First-principles data

compound	symmetry	theory	result
Mg14NiFeO16	#47	r²SCAN+U	shear modulus 126 GPa; Young's modulus 304 GPa; Poisson ratio 0.20; density 3.95 g/cm³; hydrostatic bulk modulus 170 GPa; universal anisotropy index 0.08
Ba3Sc2Te2O12	#132	r²SCAN	shear modulus 82 GPa; Young's modulus 206 GPa
Al2SiSe	#115	r²SCAN+rVV10	shear modulus 37 GPa; Young's modulus 94 GPa
YMgZnIn	F-43m	r²SCAN	shear modulus 30.8 GPa; Young's modulus 78.8 GPa; Poisson ratio 0.28; density 5.52 g/cm³; hydrostatic bulk modulus 59.4 GPa; universal anisotropy index 0.24
YTi3Bi4	Fmmm	r²SCAN	shear modulus 50.7 GPa; Young's modulus 125 GPa; Poisson ratio 0.23; density 9.40 g/cm³; hydrostatic bulk modulus 76.9 GPa; universal anisotropy index 0.06
ScMo(BO3)2	C2/c	r²SCAN	shear modulus 81 GPa; Young's modulus 213 GPa
BaMg2RhIn	P4/mmm	r²SCAN	shear modulus 26.7 GPa; Young's modulus 68.3 GPa; Poisson ratio 0.28; density 4.97 g/cm³; hydrostatic bulk modulus 50.7 GPa; universal anisotropy index 2.4
Pt2NiIn	Cmcm	r²SCAN	shear modulus 53 GPa; Young's modulus 146 GPa